Within HSE06 + SOC, conduction-band electrons in Sr2CaP2 in Cmc2_1 is found to have a highest power factor over relaxation time (300 K) of 6.9 ×10¹⁰ W/(m K² s), a highest power factor over relaxation time (600 K) of 19 ×10¹⁰ W/(m K² s) and a highest power factor over relaxation time (900 K) of 30 ×10¹⁰ W/(m K² s).
Within r2SCAN with HSE06 band edges, v_B in rhombohedral boron carbide (site 18h at 0.17 0.83 0.14) is found to have a transition level above valence band (+1/0) of 0.71 eV, a transition level below conduction band (+1/0) of 1.82 eV, a transition level above valence band (0/-1) of 1.47 eV and a transition level below conduction band (0/-1) of 1.06 eV.